First-principles data

When Rh2P2SeS (space group P21, No. 4) is calculated with BEEF-vdW, the unit cell volume is 195.5 Å³ and the number of formula units Z is 2. We ran PBE+D3(BJ) on Sn3Se4S2 (space group P-1, No. 2) and found that its conventional cell volume (9 atoms) is 220.4 Å³. We ran r²SCAN+SOC on ZrNb2C2 (space group Immm, No. 71) and found that its volume of the unit cell is 141.6 Å³, its number of formula units Z is 2 and its volume per atom is 14.16 Å³. When Li4Mo5O10 (space group C2, No. 5) is calculated with r²SCAN+U, the unit cell volume is 410.0 Å³ and the number of formula units Z is 2. We ran r²SCAN+rVV10 on Sr2BrClI2 (space group Cm, No. 8) and found that its cell volume V is 483.3 Å³, its number of atoms in the cell is 12 and its volume per atom is 40.27 Å³. We ran r²SCAN+rVV10 on Ti3Te2 (space group I4/mmm, No. 139) and found that its volume of the unit cell is 220.5 Å³ and its number of atoms in the cell is 10. When B2 ScCu is calculated with MACE-MPA-0 (machine-learned potential), the unit cell volume (2 atoms) is 34.68 Å³. When KRhS2 (space group P-3m1, No. 164) is calculated with r²SCAN, the unit cell volume (4 atoms) is 80.90 Å³. We ran OFR2 on CsRb2KH4 (space group Cmmm, No. 65) and found that its conventional cell volume (16 atoms) is 415.9 Å³. When ZnAl2Te4 (space group P-42m, No. 111) is calculated with PBEsol, the volume of the unit cell (7 atoms) is 208.6 Å³. We ran PBE on TaB (space group Fm-3m, No. 225) and found that its volume of the conventional unit cell (8 atoms) is 97.40 Å³. We ran r²SCAN on Mn3Pd5Sn2 (space group R-3m, No. 166) and found that its unit-cell volume (hexagonal axes, 30 atoms) is 482.1 Å³. We ran r²SCAN on CoNi3Pd2 (space group P3m1) and found that its cell volume V (Z = 1) is 73.54 Å³. When LaZnAl (space group C2/m, No. 12) is calculated with r²SCAN, the conventional cell volume (12 atoms) is 277.0 Å³. We ran SCAN on bcc Nb and found that its cell volume is 36.26 Å³, its number of atoms in the cell is 2 and its volume per atom is 18.13 Å³. When Cs2CaThSe4 (space group P2/m) is calculated with PET-MAD-S 1.6+D3(BJ) (machine-learned potential), the unit cell volume is 271.0 Å³ and the number of formula units Z is 1. When In4SeS3 (space group P3m1, No. 156) is calculated with PET-OMat-S+D3(BJ) (machine-learned potential), the unit-cell volume (8 atoms) is 216.9 Å³. We ran PBEsol on Ca2Cu3Ga (space group Cm, No. 8) and found that its volume of the unit cell is 220.4 Å³ and its number of formula units Z is 2. When TeSeO4 (space group Cc, No. 9) is calculated with r²SCAN, the unit cell volume (24 atoms) is 377.8 Å³. We ran r²SCAN on Ca2HgF6 (space group Immm, No. 71) and found that its volume of the conventional unit cell (Z = 2) is 247.0 Å³ and its volume per atom is 13.72 Å³. We ran LDA on FeSi-type OsSi (space group P213) and found that its volume of the unit cell (Z = 4) is 106.5 Å³ and its volume per atom is 13.31 Å³. When LaNiRuAs2 (space group P4/nmm, No. 129) is calculated with r²SCAN, the unit cell volume is 176.0 Å³ and the number of atoms in the cell is 10. We ran PBE on MgVPt (space group F-43m) and found that its unit-cell volume (12 atoms) is 225.4 Å³. We ran r²SCAN on InZr3N5 (space group Pbam, No. 55) and found that its unit cell volume is 450.0 Å³, its number of formula units Z is 4 and its volume per atom is 12.50 Å³. When TiSe2 (space group C2/m, No. 12) is calculated with GFN1-xTB (tight binding), the unit cell volume is 583.6 Å³, the number of formula units Z is 8 and the volume per atom is 24.32 Å³. We ran MS0 on Ta2OsIr2NiZn2 (space group P-4m2, No. 115) and found that its unit cell volume (Z = 1) is 113.5 Å³ and its volume per atom is 14.18 Å³. When Ag2Zn2In2Se5S (space group P1) is calculated with SevenNet-0+D3(BJ) (machine-learned potential), the volume of the conventional unit cell (12 atoms) is 304.4 Å³. When Ca2PdCuP2 (space group P-6m2) is calculated with AM05, the conventional cell volume (Z = 1) is 112.5 Å³. We ran SevenNet-l3i5+D3(BJ) (machine-learned potential) on Ba2LaRuO6 (space group P-1, No. 2) (remark: not the ground state) and found that its volume of the unit cell is 158.4 Å³ and its number of atoms in the cell is 10. When AlGa (space group P-6m2) is calculated with TPSS, the unit cell volume is 33.92 Å³, the number of formula units Z is 1 and the volume per atom is 16.96 Å³. When In3AsSb2 (space group P-4m2) is calculated with PET-OMAD-S (machine-learned potential), the unit-cell volume is 388.8 Å³ and the number of formula units Z is 2. We ran PBE+U on Ca3GdRh20Sb6 (space group R3m, No. 160) and found that its volume of the unit cell (hexagonal axes) is 1588 Å³, its number of formula units Z is 3 and its volume per atom is 17.64 Å³.